First-principles data

CuGa4Pd [I4/mcm]
functional: r²SCAN
field gradient Vzz (Pd): -3.58 ×10²¹ V/m²
field gradient's asymmetry (Pd): 0.00
quadrupole coupling size (Pd): 57.1 MHz
highest NQR line (Pd): 17.1 MHz
field gradient Vzz (Cu): -4.54 ×10²¹ V/m²
field gradient's asymmetry (Cu): 0.00

YPt4In6 [I-42m]
functional: r²SCAN
field gradient Vzz (Y): 8.56 ×10²¹ V/m²
field gradient's asymmetry (Y): 0.00